Calculations on R$\bar{3}$m PtCoO$_2$(0001)/I4/mmm TiAl$_3$(112) with r2SCAN+rVV10 yield an ideal work of separation (W$_{sep}$) of 6.82 J/m^2, a shortest film–substrate distance of 2.52 angstrom and a ΔΦ (PtCoO$_2$ relative to TiAl$_3$) of 1.02 eV. With r2SCAN with spin–orbit coupling, we obtain for free holes in monoclinic Cu$_2$CdGeTe$_2$S$_2$ in C2, #5 (remark: The undoped crystal's own electrons and holes change the coefficient by 10 μV/K or more up to 10¹⁸ per cm³ at 600 K and up to 10¹⁹ at 900 K, and the second set's often at heavier doping and lower temperature too. Those values, of which some even have their sign reversed, hang on the gap, and on giving electrons and holes the same relaxation time. r2SCAN usually makes a gap too narrow. HSE06 gives these bands a gap of 0.97 eV) a thermoelectric power at 600 K and a carrier density of 1e+18 cm⁻³ of 203 uV/K, a thermoelectric power at 600 K and a carrier density of 1e+19 cm⁻³ of 393 uV/K, a thermoelectric power at 600 K and a carrier density of 1e+20 cm⁻³ of 230 uV/K and a thermoelectric power at 600 K and a carrier density of 1e+21 cm⁻³ of 118 uV/K. Calculations on Ca3UO6 in R-3 with DFT (r2SCAN) yield a position of the strongest infrared absorption line of 508 cm^-1, an integrated intensity of the strongest infrared band of 2573 km/mol per formula unit, a total integrated infrared absorption intensity per unit volume of 49.60 km/mol per Å³, a strength of the most intense infrared absorption line normalised to the summed strength of all lines of 34 % and a maximum zone-center phonon frequency without the nonanalytic correction of 728 cm^-1. With DFT (r2SCAN), we obtain for hexagonal Hf$_5$Ir$_3$ in P6$_3$/mcm, #193 an average DOS within approximately ±0.4 eV of the Fermi level of 0.824 states/eV per atom.